At the HSE06 level, barium palladium gallium arsenide (Ba2Pd6GaAs) (R-3m) ([0001] axis strained uniaxially by -1%) shows a V/N of 22 A^3/atom.